DFT results

At the r2SCAN and HSE06 level, NpO₅I in Pna2₁, #33 shows a maximum effective transverse piezoelectric coefficient e_31,f of 0.44 C/m² and a maximum energy harvesting figure of merit of 2.4 GPa.